Q: What does r2SCAN give for InAl3AsSb3 (space group R3m)?
A: The effective mass of electrons is 0.08 m_0.

Q: What does r2SCAN+rVV10 give for orthorhombic SnClF (space group Pnma, orthorhombic)?
A: The effective mass of electrons is 0.60 m_0.